We ran HSE06+SOC on positive charge carriers (holes) in La2Ti4O11 (C2/c, No. 15) and found that its thermoelectric power at 600 K and a carrier density of 1e+18 cm⁻³ is 790 uV/K, its thermoelectric power at 600 K and a carrier density of 1e+19 cm⁻³ is 591 uV/K, its thermoelectric power at 600 K and a carrier density of 1e+20 cm⁻³ is 393 uV/K and its thermoelectric power at 600 K and a carrier density of 1e+21 cm⁻³ is 196 uV/K. When positive charge carriers (holes) in Pd(SO4)2 (C2/m, No. 12) is calculated with r2SCAN+SOC (remark: The undoped crystal's own electrons and holes change the coefficient by 10 μV/K or more up to 10¹⁸ per cm³ at 900 K, and the second set's often at heavier doping and lower temperature too. Those values hang on the gap, and on giving electrons and holes the same relaxation time. r2SCAN usually makes a gap too narrow. HSE06 gives these bands a gap of 2.83 eV; The holes are so heavy that they may hop rather than move in bands, which the calculation assumes), the thermoelectric power at 600 K and a carrier density of 1e+18 cm⁻³ is 828 uV/K, the thermoelectric power at 600 K and a carrier density of 1e+19 cm⁻³ is 630 uV/K, the thermoelectric power at 600 K and a carrier density of 1e+20 cm⁻³ is 431 uV/K and the thermoelectric power at 600 K and a carrier density of 1e+21 cm⁻³ is 228 uV/K. We ran r2SCAN+SOC on positive charge carriers (holes) in P2TeO6F2 (P-3, No. 147) and found that its thermoelectric power at 600 K and a carrier density of 1e+18 cm⁻³ is 740 uV/K, its thermoelectric power at 600 K and a carrier density of 1e+19 cm⁻³ is 542 uV/K, its thermoelectric power at 600 K and a carrier density of 1e+20 cm⁻³ is 345 uV/K and its thermoelectric power at 600 K and a carrier density of 1e+21 cm⁻³ is 159 uV/K. We ran HSE06+SOC on positive charge carriers (holes) in InGa2F9 (P321, No. 150) (remark: The holes are so heavy that they may hop rather than move in bands, which the calculation assumes) and found that its thermoelectric power at 600 K and a carrier density of 1e+18 cm⁻³ is 850 uV/K, its thermoelectric power at 600 K and a carrier density of 1e+19 cm⁻³ is 651 uV/K, its thermoelectric power at 600 K and a carrier density of 1e+20 cm⁻³ is 453 uV/K and its thermoelectric power at 600 K and a carrier density of 1e+21 cm⁻³ is 257 uV/K. When holes in Ag2Ga2Se3S (C2) is calculated with HSE06+SOC, the thermoelectric power at 600 K and a carrier density of 1e+18 cm⁻³ is 608 uV/K, the thermoelectric power at 600 K and a carrier density of 1e+19 cm⁻³ is 413 uV/K, the thermoelectric power at 600 K and a carrier density of 1e+20 cm⁻³ is 238 uV/K and the thermoelectric power at 600 K and a carrier density of 1e+21 cm⁻³ is 116 uV/K. We ran r2SCAN+SOC on positive charge carriers (holes) in beta-HfNI (remark: The undoped crystal's own electrons and holes change the coefficient by 10 μV/K or more up to 10¹⁸ per cm³ at 900 K, and the second set's often at heavier doping and lower temperature too. Those values hang on the gap, and on giving electrons and holes the same relaxation time. r2SCAN usually makes a gap too narrow. HSE06 gives these bands a gap of 1.32 eV) and found that its thermoelectric power at 600 K and a carrier density of 1e+18 cm⁻³ is 534 uV/K, its thermoelectric power at 600 K and a carrier density of 1e+19 cm⁻³ is 339 uV/K, its thermoelectric power at 600 K and a carrier density of 1e+20 cm⁻³ is 159 uV/K and its thermoelectric power at 600 K and a carrier density of 1e+21 cm⁻³ is 43 uV/K. We ran r2SCAN+SOC on mobile electrons in sulvanite-type Cu3TaSe4 and found that its thermoelectric power at 600 K and a carrier density of 1e+18 cm⁻³ is -704 uV/K, its thermoelectric power at 600 K and a carrier density of 1e+19 cm⁻³ is -506 uV/K, its thermoelectric power at 600 K and a carrier density of 1e+20 cm⁻³ is -309 uV/K and its thermoelectric power at 600 K and a carrier density of 1e+21 cm⁻³ is -120 uV/K. We ran HSE06+SOC on positive charge carriers (holes) in YbMgGa4 (P-6m2, No. 187) and found that its thermoelectric power at 600 K and a carrier density of 1e+18 cm⁻³ is -17 uV/K, its thermoelectric power at 600 K and a carrier density of 1e+19 cm⁻³ is -17 uV/K, its thermoelectric power at 600 K and a carrier density of 1e+20 cm⁻³ is -16 uV/K and its thermoelectric power at 600 K and a carrier density of 1e+21 cm⁻³ is -10 uV/K. We ran HSE06+SOC on positive charge carriers (holes) in CuIrSiS4 (Imma, No. 74) and found that its thermoelectric power at 600 K and a carrier density of 1e+18 cm⁻³ is 766 uV/K, its thermoelectric power at 600 K and a carrier density of 1e+19 cm⁻³ is 568 uV/K, its thermoelectric power at 600 K and a carrier density of 1e+20 cm⁻³ is 371 uV/K and its thermoelectric power at 600 K and a carrier density of 1e+21 cm⁻³ is 182 uV/K. We ran r2SCAN+SOC on positive charge carriers (holes) in Ba6Y2W3O18 (R-3m, No. 166) and found that its thermoelectric power at 600 K and a carrier density of 1e+18 cm⁻³ is 836 uV/K, its thermoelectric power at 600 K and a carrier density of 1e+19 cm⁻³ is 638 uV/K, its thermoelectric power at 600 K and a carrier density of 1e+20 cm⁻³ is 440 uV/K and its thermoelectric power at 600 K and a carrier density of 1e+21 cm⁻³ is 243 uV/K. When positive charge carriers (holes) in ordered Hg0.25Cd0.75S (P-43m, No. 215) is calculated with r2SCAN+SOC (remark: The undoped crystal's own electrons and holes change the coefficient by 10 μV/K or more up to 10¹⁸ per cm³ at 900 K, and the second set's often at heavier doping and lower temperature too. Those values hang on the gap, and on giving electrons and holes the same relaxation time. r2SCAN usually makes a gap too narrow. HSE06 gives these bands a gap of 1.65 eV), the thermoelectric power at 600 K and a carrier density of 1e+18 cm⁻³ is 686 uV/K, the thermoelectric power at 600 K and a carrier density of 1e+19 cm⁻³ is 488 uV/K, the thermoelectric power at 600 K and a carrier density of 1e+20 cm⁻³ is 292 uV/K and the thermoelectric power at 600 K and a carrier density of 1e+21 cm⁻³ is 119 uV/K. When mobile electrons in chalcopyrite BeSiP2 is calculated with r2SCAN+SOC, the thermoelectric power at 600 K and a carrier density of 1e+18 cm⁻³ is -586 uV/K, the thermoelectric power at 600 K and a carrier density of 1e+19 cm⁻³ is -389 uV/K, the thermoelectric power at 600 K and a carrier density of 1e+20 cm⁻³ is -200 uV/K and the thermoelectric power at 600 K and a carrier density of 1e+21 cm⁻³ is -72 uV/K.